DFT results

Within DFT (r2SCAN), SrMg₅Au₂ in Immm is found to have an occupation n_5d per Au atom of 9.8 and an occupied Au 5d band centre relative to EF of -5.13 eV.
Within r2SCAN+rVV10, Te-As-Se glass (26 at.% As and 24 at.% Se, balance Te) (remark: a learned potential made the glass) is found to have a high-frequency dielectric constant ε∞ of 14.2 and a static permittivity εs of 25.5.
Within hybrid DFT (HSE06), ordered Ba₁.₅Sr₀.₅CuSi₂O₇ in Cm is found to have a mean separation ⟨d⟩ between barium and its 8 closest neighbors of 2.811 Å and a mean separation ⟨d⟩ between strontium and its 8 closest neighbors of 2.700 Å.
GaCrMoTe₄ in P1̄ was studied in r2SCAN+rVV10, where its ΔHf equals -0.31 eV per atom.
An O monovacancy in beta-Ga₂O₃ (4i position, fractional coordinates 0.16, 0, 0.61) was studied in hybrid DFT (HSE06) (remark: further charges may be stable), where its transition level (2+/0) above Ev equals 2.93 eV and its transition level (2+/0) below Ec equals 1.28 eV.
CuAuF₆ in R3̄ was studied in DFT (r2SCAN), where its m* of holes parallel to the (001) plane equals 0.48 m₀ and its effective hole mass along the crystallographic c axis equals 1.1 m₀.
Pb₃Mn₅V₂O₁₆ in P3̄m1 was studied in r2SCAN+U, where its Curie point Tc equals 66 K, its mean-field estimate of the ordering temperature equals 170 K, its Weiss constant θ equals 140 K and its magnon bandwidth W equals 46 meV.
a cubic GeTe (100)/TiO₂ (100) (P4₂/mnm) stack was studied in r2SCAN+rVV10, where its ideal work of separation (W_sep) equals 0.29 J m⁻², its minimum interfacial distance equals 2.00 Å and its interface dipole potential step ΔV equals -0.86 eV.